[r²SCAN+rVV10] indium monotelluride (P63/mmc, hexagonal): unit-cell volume (8 atoms) = 287.4 Å³